Calculated properties

As measured, CdTe (F-43m) has a refractive index of 2.84 (zincblende, single crystal, at 1000 nm). According to r²SCAN, of the electrons alone, at long wavelengths, CdTe (cadmium telluride) has a birefringence of 0.000 and a refractive index of 2.740.